{"formula": "trigonal LaTiNi2Ge2", "sg": "P-3m1", "xc": "DFT-LDA", "cell volume V (6 atoms) [Å³]": 99.23}
{"formula": "Cs2GeP2", "sg": "Ibam", "xc": "PBEsol+D3", "cell volume V (20 atoms) [Å³]": 644.3}
{"formula": "MoSi2-type TaNi2", "xc": "DFT (PBE)", "cell volume V [Å³]": 79.66, "number of formula units Z": 2, "volume per atom [Å³]": 13.28}
{"formula": "trigonal KCu3S2", "sg": "P-3m1", "xc": "r2SCAN meta-GGA", "cell volume V [Å³]": 139.7, "number of atoms in the cell": 6}